compound  symmetry  system  theory  average fractional linewidth Γ/ω at room temperature from the HSE06 phonon BTE [%]  proportion of lattice thermal conductivity due to interband phonon tunnelling at room temperature (Boltzmann transport, HSE06) [%]
Ba₆YMn(BO₃)₆  #2  temperature: 300  Boltzmann equation in the hybrid HSE06  2.70  16.39